Simulation summary

At the r2SCAN+DMFT at 600 K with a fixed double counting level, Y$_{12}$Fe$_{2}$Ru$_{3}$Pb (Immm, no. 71) (double counting: fixed, bands: r2scan, kelvin: 600) shows a magnetic ions' share of the states at the poorer edge of the gap by DMFT, taken as 0 if there is no gap or a wide band sets it of 0.00 % and an electronic heat capacity coefficient by DMFT of 65 mJ/(mol K²).
At the GGA-PBEsol level, In$_{2}$Al$_{3}$As$_{5}$ (I$\bar{4}$m2, no. 119) shows a lowest optical phonon at the zone centre (negative if imaginary) of 49.04 cm⁻¹, a mean linear thermal expansion coefficient at 300 K of 3.491 10⁻⁶/K, a mean Grüneisen parameter at 300 K of 0.449, a heat capacity at constant pressure at 300 K of 228.4 J/(mol K) and an entropy at 298.15 K of 330.0 J/(mol K).
At the r²SCAN level, Tm$_{2}$Zn$_{17}$ (P6$_{3}$/mmc, no. 194) shows an energy above hull of 0.0 meV/atom, a states at Fermi level of 0.24 per eV per atom, an unenhanced Sommerfeld coefficient of 10.6 mJ/(mol K²) and a density of 8.32 g/cm³.
At the r2SCAN, harmonic, at constant volume level, CaBAsO$_{5}$ (P3$_{1}$, no. 144) shows a harmonic heat capacity at 298 K by r2SCAN of 130.4 J/(mol K).